We ran r²SCAN+rVV10 on C13H20BrNO4 (P-1, #2) and found that its magnitude of the Br quadrupole coupling constant is 506 MHz and its highest Br NQR frequency is 253 MHz.
We ran DFT (r2SCAN) on O3 Sr1 Ta1 (Imma, #74) and found that its magnitude of the Ta quadrupole coupling constant is 30.8 MHz and its highest Ta NQR frequency is 6.34 MHz.